Calculated properties

crystal  symmetry  system  theory  remark  result
C4H16Br3CeO4  P-1, #2  -  r2SCAN+rVV10  -  elastic constant C44 6.7 GPa; elastic constant C55 7.2 GPa; elastic constant C66 7.1 GPa; elastic constant C14 1.5 GPa; elastic constant C15 -4.2 GPa; elastic constant C16 1.7 GPa
molybdenum sulfoselenide (MoSeS)  P-6m2, #187  calculated at 300 K  r2SCAN+rVV10  -  median speed of heat-carrying phonons along the lowest-κ direction 1.5 km/s; median heat-carrier lifetime in the least thermally conductive direction 88 ps
CaZrB4  P6/mmm, #191  -  optB88-vdW  -  cell volume per atom 11.2 A^3/atom
ilmenite magnesium metastannate  -  conduction electrons  r2SCAN + spin-orbit coupling  -  absolute Seebeck coefficient S(T = 900 K) at doping level N = 1e+18 cm⁻³ -492 μV/K; absolute Seebeck coefficient S(T = 900 K) at doping level N = 1e+19 cm⁻³ -297 μV/K; absolute Seebeck coefficient S(T = 900 K) at doping level N = 1e+20 cm⁻³ -124 μV/K
Y3CuGeS7  P63  Ge vacancy  r2SCAN with HSE06 band edges  further charges may be stable  E(2-/4-) - E_VBM 1.67 eV; E_CBM - E(2-/4-) 1.19 eV
CuZnW2O8  P1, #1  -  r2SCAN meta-GGA  -  phonon contribution to the Helmholtz free energy (T = 50 K) 70 meV per atom; phonon contribution to the Helmholtz free energy (T = 100 K) 69 meV per atom; phonon contribution to the Helmholtz free energy (T = 200 K) 60 meV per atom; phonon contribution to the Helmholtz free energy (T = 298 K) 43 meV per atom; phonon contribution to the Helmholtz free energy (T = 600 K) -42 meV per atom; phonon contribution to the Helmholtz free energy (T = 1000 K) -210 meV per atom
InGaAl2P4  Amm2  -  DFT (PBEsol)  -  polycrystalline transverse sound velocity 3.497 km/s; Debye temperature from elastic wave velocities 416.7 K
KPrPdO3  C2/m, #12  mobile holes (h⁺)  r2SCAN + spin-orbit coupling  The undoped crystal's own electrons and holes change the coefficient by 10 μV/K or more up to 10¹⁸ per cm³ at 600 K and up to 10²⁰ at 900 K, and the second set's often at heavier doping and lower temperature too. Those values, of which some even have their sign reversed, hang on the gap, and on giving electrons and holes the same relaxation time. r2SCAN usually makes a gap too narrow. In the DFT code and without spin-orbit coupling, HSE06 gives these bands a gap of 2.33 eV  absolute Seebeck coefficient S(T = 600 K) at doping level N = 1e+18 cm⁻³ 451 μV/K; absolute Seebeck coefficient S(T = 600 K) at doping level N = 1e+19 cm⁻³ 598 μV/K; absolute Seebeck coefficient S(T = 600 K) at doping level N = 1e+20 cm⁻³ 404 μV/K; absolute Seebeck coefficient S(T = 600 K) at doping level N = 1e+21 cm⁻³ 202 μV/K
Sc6O5N  C2/m, #12  -  r2SCAN meta-GGA  -  Sc 3d partial density of states at the Fermi level per eV per Sc atom 0.60; O 2p partial density of states at the Fermi level per eV per O atom 0.055; N 2p partial density of states at the Fermi level per eV per N atom 0.040
Rb2MnInBr6  Fm-3m, #225  -  r2SCAN+U+rVV10  -  Mn 3d partial density of states at the Fermi level per eV per Mn atom 0.051; In 5s partial density of states at the Fermi level per eV per In atom 0.56; In 5p partial density of states at the Fermi level per eV per In atom 0.010; Br 4p partial density of states at the Fermi level per eV per Br atom 0.068
Na3PdIn3O8  R-3m  -  r2SCAN meta-GGA  -  ⟨q_Bader⟩(Na) 0.87 e; ⟨q_Bader⟩(Pd) 1.42 e; ⟨q_Bader⟩(In) 1.89 e; ⟨q_Bader⟩(O) -1.21 e
matlockite-type lead bromofluoride  -  -  HSE06+D3  -  isotropic shear modulus 21.1 GPa; aggregate Young's modulus 55.6 GPa; isotropic Poisson's ratio 0.316; elastic constant C11 82.7 GPa; elastic constant C12 44.2 GPa; elastic constant C13 40.1 GPa
Hf4C3S  R-3m, #166  -  r2SCAN meta-GGA  -  formation energy -1.24 eV atom⁻¹
SrReO4  I4_1/a, #88  -  r2SCAN meta-GGA  -  shear modulus of elasticity 34 GPa; Young's modulus (Y) 88 GPa
Pm-3m FeNi3(111) on P63/mmc Ti(0001)  -  -  r2SCAN+rVV10  -  minimum distance across the interface d_min 2.36 Å
Ta2FeRh  P4/mmm, #123  -  r2SCAN + spin-orbit coupling  -  magnetocrystalline anisotropy K 3.82 MJ/m³; MCA energy 1.4 meV per magnetic atom
SrTiN2  P4/nmm, #129  vacancy on the N sublattice, Wyckoff position 2a (0.75, 0.25, 0)  DD-RSH-CAM  -  E(3+/2+) - E_VBM 0.66 eV; E_CBM - E(3+/2+) 1.68 eV; E(2+/+) - E_VBM 1.11 eV; E_CBM - E(2+/+) 1.23 eV
AuCr2S4  Fd-3m, #227  -  r2SCAN + spin-orbit coupling  -  orbital moment of Au for a-axis magnetisation 0.051 μ_B; orbital moment of Cr for a-axis magnetisation -0.023 μ_B
BaMg3(CO3)4  R32, #155  Ni incorporated on the Mg sublattice  r2SCAN with HSE06 band edges  further charges may be stable  zero-phonon line energy E_ZPL for capture of a hole by the defect with charge -1 4.95 eV; E_rel (h⁺ capture at q = -1) 1.44 eV; ⟨ħω⟩ (h⁺ capture, initial q = -1) 69 meV; lower bound on the Huang–Rhys factor S for hole capture in charge state -1 20.7; classical barrier height E_b for nonradiative h⁺ capture at q = -1 2.15 eV; PL band maximum ħω_max for radiative capture of a VBM hole in charge state -1 3.52 eV
Be2TaBO6  Ibam  -  HSE06 hybrid DFT  -  calculated lowest direct bandgap 4.94 eV
LaI3  Cmcm  holes  r2SCAN + spin-orbit coupling  -  maximum power factor divided by relaxation time at 300 K 3.9 ×10¹⁰ W/(m K² s); maximum power factor divided by relaxation time at 600 K 11 ×10¹⁰ W/(m K² s); maximum power factor divided by relaxation time at 900 K 18 ×10¹⁰ W/(m K² s)
Pt4In  -  (100) thin film, approximately 9 Å thick, {310} in cubic notation, with nickel replacing the outermost platinum  DFT (PBEsol)  -  mean nearest-neighbor separation 2.610 Å; vertical distance between the top and bottom atoms 7.777 Å; nearest-neighbor distance between a substituted site and the rest of the film 2.426 Å
TlSrFeCl5  C2/c  -  r2SCAN+U+rVV10 shifted to the HSE06 gap  -  E_onset (direct absorption, α = 1/μm) 4.01 eV; calculated absorption onset energy minus bandgap 0.41 eV; E_onset (direct absorption, α = 10/μm) 5.77 eV; direct absorption coefficient at 589 nm 0.00 per μm; η_max of an ideal 0.5 μm thick solar cell (direct transitions only) 0.1 %
Rb2NaNbTe4  I-42m, #121  -  r2SCAN+rVV10  -  EFG tensor eigenvalue V_zz for Rb -4.46 ×10²¹ V/m²; asymmetry parameter η of the Rb EFG tensor 0.99; unsigned quadrupole coupling constant (QCC) of Rb 14.4 MHz; position of the highest-frequency peak in the rubidium NQR spectrum 8.30 MHz; EFG tensor eigenvalue V_zz for Na -0.79 ×10²¹ V/m²; asymmetry parameter η of the Na EFG tensor 0.00